According to PBEsol on HSE06 bands with spin–orbit coupling, holes in 1T-ZrS2 (P-3m1) has a 300 K charge-carrier drift mobility parallel to the a-axis of 11 cm²/Vs and a 300 K charge-carrier drift mobility parallel to the c-axis of 57 cm²/Vs.